Formula & Symmetry & Case & Method & Result \\
\hline
GaY5 & P4/mmm, #123 & - & SevenNet-0 (machine-learned potential) & softest optical mode frequency at q = 0 (negative if unstable) 29.49 1/cm \\
PbTe2 & I4/mcm & - & GGA-PBEsol & softest optical mode frequency at q = 0 (negative if unstable) -34.19 1/cm \\
CuAg4NCl2 & Immm, #71 & - & GGA-PBEsol & softest optical mode frequency at q = 0 (negative if unstable) -62.36 1/cm \\
Zr2SSe3 & Pm & - & rVV10 & softest optical mode frequency at q = 0 (negative if unstable) 63.59 1/cm \\
ZnCdSeTe & Cc, #9 & - & PET-OMAD-S (machine-learned potential) & softest optical mode frequency at q = 0 (negative if unstable) 42.47 1/cm \\
Ga4InP3As2 & R3m, #160 & under uniaxial strain of +1% in the [11-20] direction & SevenNet-0+D3(BJ) (machine-learned potential) & softest optical mode frequency at q = 0 (negative if unstable) 38.64 1/cm \\
Ir5Rh3 & P4/mmm & - & HSE & softest optical mode frequency at q = 0 (negative if unstable) 68.92 1/cm \\
NbYS4 & C2/c, #15 & - & MACE-MPA-0 (machine-learned potential) & softest optical mode frequency at q = 0 (negative if unstable) 57.33 1/cm \\
Ga2Li2Se3Te & C2, #5 & (010) biaxial strain, ε = +2% & GGA-PBEsol & softest optical mode frequency at q = 0 (negative if unstable) 60.12 1/cm; average ε∞ 6.537; direction-averaged n(0) 2.557 \\
SnCdPb2Te4 & R3m, #160 & - & SevenNet-l3i5 (machine-learned potential) & softest optical mode frequency at q = 0 (negative if unstable) 24.44 1/cm \\
ZnHgMgSe3 & P3m1, #156 & (11-20) biaxial strain, ε = -3% & GGA-PBEsol & softest optical mode frequency at q = 0 (negative if unstable) 23.11 1/cm \\
AlAuO2 & Pna2_1, #33 & - & r²SCAN & softest optical mode frequency at q = 0 (negative if unstable) 49.45 1/cm \\
Au3YGe & P4mm, #99 & - & HSE & softest optical mode frequency at q = 0 (negative if unstable) 52.45 1/cm \\
Nb4N5 & I4/m, #87 & (001) biaxial strain, ε = -0.8% & GGA-PBEsol & softest optical mode frequency at q = 0 (negative if unstable) 149.7 1/cm \\
W3Ta & Immm, #71 & - & rev-vdW-DF2 & softest optical mode frequency at q = 0 (negative if unstable) 145.2 1/cm \\
δ-GaSe & - & under uniaxial strain of -2% in the [1-100] direction & r2SCAN+D3(BJ) & softest optical mode frequency at q = 0 (negative if unstable) 12.14 1/cm \\